Computed values

CCSD(T) embedded in RPA+ predicts that a neutral F vacancy defect in strontium difluoride (SrF2) (fluorite-type, net charge 0, unpaired electrons: 1) (remark: not checked against measurements) has a formation energy referenced to half an isolated F2 molecule of 7.12 eV.
DFT (LDA) gives a fcc nickel(111) slab (6.0 Å film) a magnetic moment of 0.65 μ_B/atom.
r²SCAN+U+rVV10 predicts that Cr3SBr4Cl3 (space group P3m1) has a formation enthalpy of -1.11 eV/atom.
r²SCAN+U predicts that the (001) facet of rubidium monouranate (Rb2UO4) (space group I4/mmm) (on: cation) has an energy of adsorption of CO at a metal or metalloid ion site of -0.04 eV, an energy of adsorption of H2O at a metal or metalloid ion site of -0.63 eV and a cation-site adsorption energy of CO relative to that of H2O of 0.59 eV.
r²SCAN+rVV10 predicts that Ca2PbHgCl8 (space group P2/m) has a computed min. direct gap of 3.30 eV and a computed SOC-corrected band gap of 2.95 eV.
DFT (PBEsol) gives HfZrO4 (space group Pc) an ε(0) of 24.1. Measurements on Hf0.5Zr0.5O2 (alloy) find a static permittivity of 61 (10 nm film, 1 kHz, zero bias, oxygen-deficient (0.1 s ozone dose), mixed orthorhombic/tetragonal, small-signal capacitance).
r²SCAN+rVV10 predicts that CaZn3Sb3 (space group P63/m) has a d_NN(Zn–Sb) of 2.61 Å and a d_NN(Ca–Sb) of 3.39 Å.
DFT (r2SCAN) gives CrMnP2 (space group P21/m) a magnetic moment of 0.00 μ_B/atom.
PET-MAD-S 1.6 (machine-learned potential) predicts that NaFeS3 (space group R-3) (-1% biaxial strain in the (0001) plane) (remark: doubtful: it relaxed to a cell whose proportions differ from the given one's by over 8%; without LO-TO splitting) has a highest Γ-point phonon frequency of 410 cm^-1.
DFT (r2SCAN) gives U2PN2 (space group P-3m1) a magnetic moment of 0.60 μ_B/atom.
DFT (r2SCAN) gives La2NiPt3In2 (space group P3m1) an abs. cross section per particle volume (small sphere in water, 400–700 nm) of 22 μm²/μm³ and an abs. cross section per particle volume (small sphere in water, 700–1350 nm) of 6.4 μm²/μm³.
hybrid DFT (HSE06) gives aluminium antimonide (AlSb) (space group F-43m) (-1.2% biaxial strain in the (001) plane) a lowest zone-centre optic mode frequency (negative when imaginary) of 324.1 cm^-1.
DFT (PBEsol) gives AgCuV2O4 (space group P-6m2) a lowest zone-centre optic mode frequency (negative when imaginary) of 39.24 cm^-1.
r²SCAN+rVV10 predicts that a Ge3Te2Se(10-12) slab (space group P-3m1) has a surface energy of 0.33 J m-2.
hybrid DFT (HSE06) predicts that BaPdO3 (space group C2/m) has a computed band gap of 2.36 eV.
DFT (PBEsol) predicts that ordered Cs0.2Rb0.8Cl (space group Immm) has a lowest zone-centre optic mode frequency (negative when imaginary) of 35.05 cm^-1, a mean electronic dielectric constant ε_∞ of 2.416 and a n_∞ (orientational average) of 1.554.
LAK predicts that Pb2SnHf3O9 (space group Cmmm) has a lowest photon energy hν with α ≥ 10 μm⁻¹ of 3.676 eV, a reflectance R at λ = 589 nm of 18.76 %, a 589 nm refractive index of 2.528, an optical extinction coefficient at a wavelength of 589 nm of 0.000, a 193 nm refractive index of 2.426 and an optical extinction coefficient at a wavelength of 193 nm of 1.645.
DFT (r2SCAN) predicts that CrMn6Ge6 (space group P6/mmm) has an interband ε_2 averaged over 800–2500 nm of 32.
DFT (r2SCAN) gives Sr2InIrO6 (space group P21/c) an elastic stiffness C46 of 0.5 GPa.
hybrid DFT (HSE06) gives lead zirconate titanate 50/50 (Pb2ZrTiO6) (space group I4mm) a computed min. direct gap of 3.87 eV and a computed SOC-corrected band gap of 3.12 eV.
rev-vdW-DF2 predicts that SnMoS4 (space group Pmma) (-0.8% biaxial strain in the (010) plane) has a cell volume per atom of 19.7 Å³ per atom.
hybrid DFT (HSE06) predicts that TiRu4Zn2Ge (space group P4/mmm) has a DOS within ~0.2 eV of E_F of 0.649 states/eV per atom.
DFT (r2SCAN) gives Rb3Mg2CdF9 (space group P-3m1) an electron effective mass m* of 0.63 m_e.
r²SCAN+U predicts that manganous nitrate (Mn(NO3)2) (space group Pa-3) has a Pugh ratio (K/G) of 3.28, a longitudinal elastic wave velocity (v_l) of 4.23 km/s, a transverse speed of sound of 1.97 km/s, an average sound speed v_avg of 2.22 km/s, a θ_D of 285 K and a lower limit of lattice thermal conductivity of 0.84 W/m-K.